With r²SCAN, we obtain for CaLa3Fe [Pm-3m] an average Fe spin magnetic moment within the atomic sphere of 1.48 μ_B.